1. CoRu4Ir4 (space group I4/mmm): DFT-r2SCAN shear modulus 212 GPa, tensile modulus 522 GPa, Poisson's ratio (μ) 0.23, crystal density 16.8 g/cm3, K 327 GPa, A^U 0.25